First-principles data

| compound | symmetry | theory | result |
|---|---|---|---|
| perovskite yttrium scandate | - | r2SCAN meta-GGA | highest phonon frequency 705 cm-1; highest longitudinal phonon frequency at gamma 705 cm-1; mean phonon frequency 340 cm-1; Debye temperature of the mean phonon frequency 651 K; widest phonon gap 28 cm-1; zero point energy 63.1 meV/atom |
| hexagonal MnPdGe | P-62m, No. 189 | r2SCAN meta-GGA | highest phonon frequency 269 cm-1; mean phonon frequency 146 cm-1; Debye temperature of the mean phonon frequency 280 K; widest phonon gap 12 cm-1; zero point energy 27.1 meV/atom; isochoric specific heat at 298 K 0.305 J/(g K) |